{"formula": "BaUHg6", "sg": "P-6m2", "xc": "DFT (PBE)", "net magnetic moment μ [μB per atom]": 0.00}
{"formula": "AgTmS2", "sg": "I41md, no. 109", "xc": "a switching path (energies and Berry phases in r2SCAN+rVV10)", "ideal switching field [MV/cm]": 2.9}
{"formula": "rocksalt lanthanum monosulfide", "case": "+3% biaxial strain in the (001) plane, other dimensions held", "xc": "DFT (PBEsol)", "electrical resistivity at 300 K [micro-ohm cm]": 17.6, "measured": "unstrained LaS (NaCl type, Fm-3m): resistivity 30 μΩ cm"}
{"formula": "K2GeAs2", "sg": "Ibam, no. 72", "xc": "r2SCAN+rVV10", "ρ [g/cm^3]": 3.31, "E_coh [eV per atom]": 2.92}
{"formula": "lead selenate (PbSeO4)", "sg": "I41/a, no. 88", "xc": "r2SCAN meta-GGA", "enthalpy of formation [eV per atom]": -1.03, "measured": "PbSeO4 (P21/c): formation enthalpy -609.2 kJ/mol (298 K)"}
{"formula": "rock-salt BaSe", "sg": "Fm-3m", "case": "+2% biaxial strain in the (001) plane", "xc": "SCAN", "strain energy [meV/atom]": 7.703, "average in-plane stress (σxx + σyy)/2 (tensile > 0) [GPa]": 1.741}
{"formula": "Hg4TeSe3", "sg": "P-43m, no. 215", "xc": "PET-OMAD-S (machine-learned potential)", "bulk elastic modulus [GPa]": 47}
{"formula": "TaMoN", "sg": "R3m, no. 160", "xc": "DFT (PBEsol)", "lowest Γ-point phonon frequency excluding acoustic modes (imaginary reported as negative) [1/cm]": 109.7, "ρph(300 K) in the ab plane [micro-ohm cm]": 33.08, "300 K lattice-scattering resistivity along c [micro-ohm cm]": 32.23, "electron-phonon interaction constant lambda": 0.712, "conduction-electron mean free path at room temperature [nm]": 3.021}
{"formula": "Ba2Ir", "sg": "I4/mcm, no. 140", "xc": "DFT (PBE)", "ρ [g/cm^3]": 7.46, "E_coh [eV per atom]": 3.71, "electronic density of states at the Fermi level N(EF) [per eV per atom]": 0.60}
{"formula": "antimony trisulfide (Sb2S3)", "sg": "R-3m, no. 166", "case": "two-dimensional structure, 3 layers", "xc": "MACE-MPA-0+D3(BJ) (machine-learned potential)", "cleavage energy [J m-2]": 0.32}
{"formula": "TaSbAs", "sg": "C2/m, no. 12", "xc": "PET-OMAD", "MLIP-predicted thermal pressure coefficient αK_T at room temperature [MPa/K]": 2.69}
{"formula": "Ga3InN", "sg": "Pm-3m, no. 221", "xc": "DFT (PBEsol)", "ρ [g/cm^3]": 6.710, "nearest-neighbor distance averaged over all atoms [Å]": 2.368, "lattice parameter along the a axis [Å]": 4.373, "mean bond length between the Ga site and its 2 nearest neighbours [Å]": 2.187}
{"formula": "AgHgAlI6", "sg": "Fdd2, no. 43", "xc": "r2SCAN+D4", "ρ [g/cm^3]": 5.01, "energy relative to competing phases [meV/atom]": 17}
{"formula": "UCuSb2", "sg": "P21/m, no. 11", "xc": "r2SCAN+rVV10", "maximum on-site magnetic moment [Bohr magnetons]": 2.53, "magnitude of the spin polarisation P at the Fermi energy [%]": 70}
{"formula": "LiMgB", "sg": "P63/mmc, no. 194", "xc": "r2SCAN meta-GGA", "ρ [g/cm^3]": 1.56, "energy relative to competing phases [meV/atom]": 36, "E_coh [eV per atom]": 3.28, "electronic density of states at the Fermi level N(EF) [per eV per atom]": 0.20}
{"formula": "Ga2AlP3", "sg": "I-4m2, no. 119", "xc": "HSE06@PBE", "calculated Eg [eV]": 2.26}
{"formula": "MnRhCuSb", "sg": "F-43m, no. 216", "xc": "r2SCAN meta-GGA", "ρ [g/cm^3]": 9.33, "E_coh [eV per atom]": 3.97, "electronic density of states at the Fermi level N(EF) [per eV per atom]": 0.43}
{"formula": "Rb2HgCoF6", "sg": "Fm-3m", "xc": "r2SCAN+U", "ρ [g/cm^3]": 5.60, "energy relative to competing phases [meV/atom]": -2}
{"formula": "PbSb2S4", "sg": "R-3m, no. 166", "xc": "HSE06 hybrid DFT", "calculated smallest direct gap [eV]": 1.13, "measured": "PbSb2S4 (zinkenite, F5_6 orthorhombic, Pnma): band gap 1.38 eV (77 K, photoconductivity spectra)"}
{"formula": "HfPdSi", "sg": "F-43m, no. 216", "xc": "AM05", "enthalpy of formation [eV per atom]": -0.78}
{"formula": "cubic aluminum phosphide", "case": "-0.8% biaxial strain in the (110) plane", "xc": "PET-OMAD-S (machine-learned potential)", "atomic volume [Å³ per atom]": 20.3}
{"formula": "calcium thiocyanate (Ca(SCN)2)", "sg": "C2/c, no. 15", "xc": "HSE06 hybrid DFT", "calculated smallest direct gap [eV]": 4.76}
{"formula": "Pb2MnF6", "sg": "Fmm2, no. 42", "xc": "r2SCAN+U", "maximum on-site magnetic moment [Bohr magnetons]": 4.18, "saturation magnetisation μ_0M_s [T]": 0.00, "E(lowest non-FM order) − E(FM) [meV per magnetic atom]": -22}
{"formula": "TlBa2NbO6", "sg": "I4/m, no. 87", "xc": "HSE06 hybrid DFT", "calculated Eg [eV]": 3.55}
{"formula": "Ba2PbWO6", "sg": "Fm-3m", "xc": "HSE06 hybrid DFT", "calculated Eg [eV]": 2.66}
{"formula": "TaO2I", "sg": "Cmcm, no. 63", "xc": "r2SCAN meta-GGA", "principal component of the electric field gradient at the iodine nucleus [10²¹ V/m²]": -38.54, "EFG asymmetry parameter η at I": 0.13, "frequency of the upper ¹²⁷I NQR line [MHz]": 191.7}
{"formula": "Ra2AuBi", "sg": "Fm-3m, no. 225", "xc": "r2SCAN+rVV10", "ρ [g/cm^3]": 9.33, "energy relative to competing phases [meV/atom]": 1, "E_coh [eV per atom]": 3.35}
{"formula": "Fe(OH)3·H2O", "sg": "P1, no. 1", "xc": "r2SCAN+U+rVV10", "net magnetic moment μ [μB per atom]": 0.00}
{"formula": "half-Heusler LiMgAs", "xc": "DFT (PBEsol)", "lowest Γ-point phonon frequency excluding acoustic modes (imaginary reported as negative) [1/cm]": 247.9, "mean phonon thermal conductivity κph at a temperature of 300 K [W/(m·K)]": 10.02, "orientation-averaged phonon thermal conductivity at room temperature for isotopically pure material [W/(m·K)]": 10.19}
{"formula": "BiSbSeTe2", "sg": "Pm, no. 6", "case": "two-dimensional structure, 1 layer", "xc": "PET-OMat-S+D3(BJ) (machine-learned potential)", "cleavage energy [J m-2]": 0.37}
{"formula": "Si2O3Br2", "sg": "P321", "xc": "rev-vdW-DF2", "ρ [g/cm^3]": 2.51, "energy relative to competing phases [meV/atom]": 44}
{"formula": "Ca3Ge4B12", "sg": "P2/m, no. 10", "xc": "DFT (PBE)", "atomic volume [Å³ per atom]": 13.5}